## intermetallic NiCu2Al4 (space group No. 139)
r2SCAN results
absorption of a small sphere in water (400 to 700 nm): 12 μm²/μm³
absorption of a small sphere in water (700 to 1350 nm): 6.3 μm²/μm³

## MnFe7 (space group Im-3m)
r2SCAN results
absorption of a small sphere in water (400 to 700 nm): 16 μm²/μm³
absorption of a small sphere in water (700 to 1350 nm): 7.5 μm²/μm³

## MoIr5 (space group Cmmm)
r2SCAN results
absorption of a small sphere in water (400 to 700 nm): 7.1 μm²/μm³
absorption of a small sphere in water (700 to 1350 nm): 2.1 μm²/μm³

## intermetallic BaCa5Mg6 (space group No. 65)
r2SCAN results
absorption of a small sphere in water (400 to 700 nm): 33 μm²/μm³
absorption of a small sphere in water (700 to 1350 nm): 8.3 μm²/μm³

## intermetallic TaMo7 (space group No. 65)
r2SCAN results
absorption of a small sphere in water (400 to 700 nm): 9.5 μm²/μm³
absorption of a small sphere in water (700 to 1350 nm): 4.0 μm²/μm³

## intermetallic Rh6IrPt (space group No. 123)
r2SCAN results
absorption of a small sphere in water (400 to 700 nm): 6.6 μm²/μm³
absorption of a small sphere in water (700 to 1350 nm): 1.5 μm²/μm³

## Sr3Ni2Zn4 (space group C2/m)
r2SCAN results
absorption of a small sphere in water (400 to 700 nm): 24 μm²/μm³
absorption of a small sphere in water (700 to 1350 nm): 6.1 μm²/μm³